Calculated properties

LaRhGe2Si [I4mm, No. 107] by r2SCAN meta-GGA -> electric field gradient Vzz at La 3.11 ×10²¹ V/m², EFG asymmetry parameter η at the La site 0.00, magnitude of e²qQ/h at the La site 15.5 MHz, highest NQR transition frequency for La 3.32 MHz, electric field gradient Vzz at Rh -3.95 ×10²¹ V/m², EFG asymmetry parameter η at the Rh site 0.00
MgTe2O5 [Pbcn, No. 60], at 600 K by r2SCAN meta-GGA -> phonon frequency below which 50% of the heat is carried 44 cm-1, phonon frequency below which 90% of the heat is carried 224 cm-1
CsVAt3 [P63/mmc, No. 194] by r²SCAN+rVV10 -> E(VB) − E(VB−1) in the spin channel of the valence-band maximum 0.00 eV
cesium fluorochromate (CsCrO3F) [Cc, No. 9] by r²SCAN shifted to the HSE06 gap -> refractive index n (λ → ∞) 1.78, electronic part of the relative permittivity (εel) 3.16, refractive index at a wavelength of 589 nm 1.82, optical birefringence (λ → ∞) 0.161, birefringence Δn at 589 nm 0.182, νd 23
strontium orthostannate (Sr2SnO4) [Cmce, No. 64], Cr_Sn, in the growth that favours it most by r²SCAN with HSE06 band edges -> ΔHf (EF = E_VBM + Eg/2) 0.28 eV
barium orthoarsenate (Ba3(AsO4)2) [R-3m, No. 166] by r2SCAN meta-GGA -> electron Fröhlich coupling constant 3.40, e⁻ polaron binding energy 127 meV, e⁻ polaron eff. mass 0.90 m_0, hole polaron coupling constant (Froehlich alpha) 8.99, mean longitudinal optical phonon energy 36 meV
Hf4AuZn [Cmmm] by HSE06 hybrid DFT -> formation enthalpy -0.3 eV per atom
Y3In3HfSe8 [R-3m, No. 166] by HSE06+SOC -> undoped conductivity σ along lattice vector a divided by scattering time τ at 300 K 1.2e-05 ×10¹⁸ per Ω m s, undoped conductivity σ along lattice vector a divided by scattering time τ at 600 K 0.010 ×10¹⁸ per Ω m s, undoped conductivity σ along lattice vector a divided by scattering time τ at 900 K 0.13 ×10¹⁸ per Ω m s, intrinsic electrical conductivity in the c direction divided by the relaxation time at 300 K 1.9e-05 ×10¹⁸ per Ω m s, intrinsic electrical conductivity in the c direction divided by the relaxation time at 600 K 0.017 ×10¹⁸ per Ω m s, intrinsic electrical conductivity in the c direction divided by the relaxation time at 900 K 0.20 ×10¹⁸ per Ω m s
Pb2HgO2Br2 [C2/m, No. 12] by r²SCAN+rVV10 -> O 2p orbital occupancy per atom 5.0, O 2p-band center vs. VBM (occupied states) -3.00 eV, Br 4p orbital occupancy per atom 5.5, Br 4p-band center vs. VBM (occupied states) -1.87 eV
Li2AlVO4 [P-1, No. 2] by r²SCAN+U -> electron DOS effective mass 8.6 m_0, conduction band effective density of states Nc at 300 K 6.3e+20 per cm³, energy difference from the first conduction band to the next with the same spin 0.10 eV, effective hole mass 13 m_0, effective hole mass for density of states calculations 15 m_0, Nv at 300 K 1.4e+21 per cm³
Li4US4 [C2/m, No. 12] by r2SCAN meta-GGA -> calculated band-gap energy 0.6 eV
La8GeP3Te4 [R-3m] by r²SCAN+rVV10 -> unscreened Drude plasma energy 3.30 eV, lowest principal unscreened plasma frequency 2.79 eV, energy of the lowest plasmon mode 1.12 eV, width of the transparent region above the plasmon frequency 0.00 eV, solar absorptance of an opaque sample 68 %, luminous transmittance T_lum for a 10 nm thin film 59 %
C4H7CdIN2OS2 [P21/c, No. 14] by r²SCAN+rVV10 -> mean Bader charge on cadmium atoms 1.06 e, mean Bader charge on carbon atoms 0.51 e, mean Bader charge on oxygen atoms -1.15 e, mean Bader charge on nitrogen atoms -1.34 e, mean Bader charge on hydrogen atoms 0.17 e, mean Bader charge on sulfur atoms 0.04 e
Y2TeO6 [P321] by r2SCAN meta-GGA -> formation enthalpy -2.8 eV per atom
TiPtGa [P63/mmc, No. 194], Hf_Ti, 1 in 12 by r2SCAN meta-GGA -> lattice constant a 4.384 Å, cell parameter along the c axis 5.541 Å, average nearest-neighbor distance at the 14-coordinate dopant site 2.906 Å, volumetric strain based on volume per atom 1.032 %
C16H17NO3 [P-1] by r²SCAN+rVV10 -> energy above the convex hull 146 meV/atom, cohesive energy of the solid 4.99 eV per atom, mass per unit volume 1.41 g/cm3
I4/mcm Ta2Ni(101) on Pm-3m CsPbF3(100) by r²SCAN+rVV10 (remark: this method failed a lab check: work of separation) -> interfacial work of separation 1.98 J/m2
Tl5I5Cl [C2/m] by r²SCAN+rVV10 -> formation enthalpy -0.7 eV per atom
CaAg7F12 [Immm, No. 71] by r2SCAN meta-GGA -> electric field gradient Vzz at Ca 4.52 ×10²¹ V/m², EFG asymmetry parameter η at the Ca site 0.40, magnitude of e²qQ/h at the Ca site 4.46 MHz, highest NQR transition frequency for Ca 0.940 MHz
Ag2In2SeSTe2 [C2, No. 5] by MS-PBEl -> me* 0.05 m_0
Y2Te3 [Fddd] by GLLB-SC -> calculated band-gap energy 1.6 eV
B3 aluminum antimonide, small electron polaron by r²SCAN+rVV10 (remark: no self-trapped carrier was found) -> polaron stabilization energy 0.00 eV
Y5Te [P4/mmm, No. 123] by LAK -> density of states within about 0.2 eV of the Fermi energy 1.465 states/eV per atom
Zr2S [P-3m1, No. 164] by GGA-PBEsol -> lowest optical phonon frequency at Γ (imaginary shown as negative) 130.0 cm-1